At the DFT (r2SCAN) level, Sc4Mg3Hf [P4/mmm] (remark: metallic, and in good metals electrons carry most of the heat) shows an electronic part of the thermal conductivity at 300 K derived from the electrical resistivity via the W–F law of 16 W/m·K, a B/G ratio of 1.68, a longitudinal sound velocity v_L of 5.13 km s⁻¹, a shear sound velocity of 2.95 km s⁻¹, a mean sound velocity v_m of 3.28 km s⁻¹, a Debye temperature θ_D of 341 K and a minimum lattice thermal conductivity of 0.75 W/m·K.

According to DFT (r2SCAN), Cu2DySi2 [I4/mmm] (remark: metallic, and in good metals electrons carry most of the heat) has an electronic part of the thermal conductivity at 300 K derived from the electrical resistivity via the W–F law of 76 W/m·K, a B/G ratio of 1.58, a longitudinal sound velocity v_L of 5.62 km s⁻¹, a shear sound velocity of 3.30 km s⁻¹, a mean sound velocity v_m of 3.65 km s⁻¹, a Debye temperature θ_D of 437 K and a minimum lattice thermal conductivity of 1.1 W/m·K.

According to DFT (r2SCAN), C40 tantalum disilicide [P6222] (remark: metallic, and in good metals electrons carry most of the heat) has an electronic part of the thermal conductivity at 300 K derived from the electrical resistivity via the W–F law of 25 W/m·K, a B/G ratio of 1.25, a longitudinal sound velocity v_L of 6.67 km s⁻¹, a shear sound velocity of 4.14 km s⁻¹, a mean sound velocity v_m of 4.57 km s⁻¹, a Debye temperature θ_D of 559 K and a minimum lattice thermal conductivity of 1.4 W/m·K. Experimentally, it has a Debye temperature of 465 K (calorimetric, low-temperature specific heat).

At the DFT (r2SCAN) level, NiGaAs [F-43m] (remark: metallic, and in good metals electrons carry most of the heat) shows an electronic part of the thermal conductivity at 300 K derived from the electrical resistivity via the W–F law of 43 W/m·K, a B/G ratio of 3.46, a longitudinal sound velocity v_L of 4.78 km s⁻¹, a shear sound velocity of 2.18 km s⁻¹, a mean sound velocity v_m of 2.46 km s⁻¹, a Debye temperature θ_D of 295 K and a minimum lattice thermal conductivity of 0.83 W/m·K.

At the DFT (r2SCAN) level, PtNi3Si2 [P4mm] (remark: metallic, and in good metals electrons carry most of the heat) shows an electronic part of the thermal conductivity at 300 K derived from the electrical resistivity via the W–F law of 46 W/m·K, a B/G ratio of 3.14, a longitudinal sound velocity v_L of 5.60 km s⁻¹, a shear sound velocity of 2.65 km s⁻¹, a mean sound velocity v_m of 2.98 km s⁻¹, a Debye temperature θ_D of 388 K and a minimum lattice thermal conductivity of 1.2 W/m·K.

According to DFT (r2SCAN), SnAu2Y2 [P42/mnm] (remark: metallic, and in good metals electrons carry most of the heat) has an electronic part of the thermal conductivity at 300 K derived from the electrical resistivity via the W–F law of 17 W/m·K, a B/G ratio of 2.36, a longitudinal sound velocity v_L of 3.70 km s⁻¹, a shear sound velocity of 1.93 km s⁻¹, a mean sound velocity v_m of 2.15 km s⁻¹, a Debye temperature θ_D of 224 K and a minimum lattice thermal conductivity of 0.51 W/m·K.

According to DFT (r2SCAN), AgAuIn4 [P4/mmm] (remark: metallic, and in good metals electrons carry most of the heat) has an electronic part of the thermal conductivity at 300 K derived from the electrical resistivity via the W–F law of 83 W/m·K, a B/G ratio of 3.01, a longitudinal sound velocity v_L of 3.15 km s⁻¹, a shear sound velocity of 1.51 km s⁻¹, a mean sound velocity v_m of 1.70 km s⁻¹, a Debye temperature θ_D of 175 K and a minimum lattice thermal conductivity of 0.41 W/m·K.

At the DFT (r2SCAN) level, Zr4C2SbS [P-6m2] (remark: metallic, and in good metals electrons carry most of the heat) shows an electronic part of the thermal conductivity at 300 K derived from the electrical resistivity via the W–F law of 22 W/m·K, a B/G ratio of 1.95, a longitudinal sound velocity v_L of 6.25 km s⁻¹, a shear sound velocity of 3.45 km s⁻¹, a mean sound velocity v_m of 3.84 km s⁻¹, a Debye temperature θ_D of 447 K and a minimum lattice thermal conductivity of 1.1 W/m·K.

At the DFT (r2SCAN) level, CrB-type YGe [Cmcm] (300 K) (remark: metallic, and in good metals electrons carry most of the heat; the lattice part leaves out scattering by electrons, so may be too high) shows an electronic part of the thermal conductivity at 300 K derived from the electrical resistivity via the W–F law of 26 W/m·K, a κ_ph of 15 W/m·K, a phonon thermal conductivity of the isotopically pure crystal of 17 W/m·K, a lattice thermal conductivity at a crystallite size of 100 nm of 11 W/m·K, a thermal diffusivity of the lattice of 8.8 mm²/s, a C_V/V of 1.74 MJ/(m³ K) and a heat-capacity-weighted phonon–phonon linewidth in per cent of frequency of 0.53.

At the DFT (r2SCAN) level, Al2Au2Tb [P4/nmm] (remark: metallic, and in good metals electrons carry most of the heat) shows an electronic part of the thermal conductivity at 300 K derived from the electrical resistivity via the W–F law of 40 W/m·K, a B/G ratio of 2.85, a longitudinal sound velocity v_L of 4.02 km s⁻¹, a shear sound velocity of 1.96 km s⁻¹, a mean sound velocity v_m of 2.21 km s⁻¹, a Debye temperature θ_D of 244 K and a minimum lattice thermal conductivity of 0.61 W/m·K.

At the DFT (r2SCAN) level, Co4RuAl5 [P4/mmm] (remark: metallic, and in good metals electrons carry most of the heat) shows an electronic part of the thermal conductivity at 300 K derived from the electrical resistivity via the W–F law of 100 W/m·K, a B/G ratio of 1.36, a longitudinal sound velocity v_L of 7.31 km s⁻¹, a shear sound velocity of 4.45 km s⁻¹, a mean sound velocity v_m of 4.91 km s⁻¹, a Debye temperature θ_D of 642 K and a minimum lattice thermal conductivity of 1.7 W/m·K.

At the DFT (r2SCAN) level, TaMoRuPt [Pmmm] (remark: metallic, and in good metals electrons carry most of the heat) shows an electronic part of the thermal conductivity at 300 K derived from the electrical resistivity via the W–F law of 59 W/m·K, a B/G ratio of 2.14, a longitudinal sound velocity v_L of 5.45 km s⁻¹, a shear sound velocity of 2.93 km s⁻¹, a mean sound velocity v_m of 3.27 km s⁻¹, a Debye temperature θ_D of 391 K and a minimum lattice thermal conductivity of 1.0 W/m·K.

According to DFT (r2SCAN), LaScNi2Al4 [Amm2] (remark: metallic, and in good metals electrons carry most of the heat) has an electronic part of the thermal conductivity at 300 K derived from the electrical resistivity via the W–F law of 11 W/m·K, a B/G ratio of 1.87, a longitudinal sound velocity v_L of 5.48 km s⁻¹, a shear sound velocity of 3.06 km s⁻¹, a mean sound velocity v_m of 3.41 km s⁻¹, a Debye temperature θ_D of 389 K and a minimum lattice thermal conductivity of 0.95 W/m·K.

At the DFT (r2SCAN) level, Au4Cu [I4/mmm] (remark: metallic, and in good metals electrons carry most of the heat) shows an electronic part of the thermal conductivity at 300 K derived from the electrical resistivity via the W–F law of 220 W/m·K, a B/G ratio of 7.64, a longitudinal sound velocity v_L of 3.24 km s⁻¹, a shear sound velocity of 1.08 km s⁻¹, a mean sound velocity v_m of 1.23 km s⁻¹, a Debye temperature θ_D of 145 K and a minimum lattice thermal conductivity of 0.47 W/m·K.

According to DFT (r2SCAN), Cu4Si [I4/m] (remark: metallic, and in good metals electrons carry most of the heat) has an electronic part of the thermal conductivity at 300 K derived from the electrical resistivity via the W–F law of 130 W/m·K, a B/G ratio of 2.73, a longitudinal sound velocity v_L of 5.52 km s⁻¹, a shear sound velocity of 2.74 km s⁻¹, a mean sound velocity v_m of 3.07 km s⁻¹, a Debye temperature θ_D of 404 K and a minimum lattice thermal conductivity of 1.2 W/m·K.

According to DFT (r2SCAN), Sm2AlGe6 [C2/m] (remark: metallic, and in good metals electrons carry most of the heat) has an electronic part of the thermal conductivity at 300 K derived from the electrical resistivity via the W–F law of 17 W/m·K, a B/G ratio of 1.78, a longitudinal sound velocity v_L of 4.58 km s⁻¹, a shear sound velocity of 2.59 km s⁻¹, a mean sound velocity v_m of 2.89 km s⁻¹, a Debye temperature θ_D of 313 K and a minimum lattice thermal conductivity of 0.72 W/m·K.